Computed values

anti-La2O3-type Mg$_3$Sb$_2$
functional: r2SCAN
cell volume (Z = 1): 130.9 Å³

Cd5S2Se3 (space group R3m)
functional: LDA
cell volume V (hexagonal axes): 780.5 Å³
number of formula units Z: 3
volume per atom: 26.02 Å³

FeCo$_3$Ni$_4$ (space group R3m)
functional: PBEsol
unit cell volume (hexagonal axes, Z = 3): 251.4 Å³

WRh (space group P$\bar{6}$m2)
functional: vdW-DF-C09
unit cell volume: 29.31 Å³
number of formula units Z: 1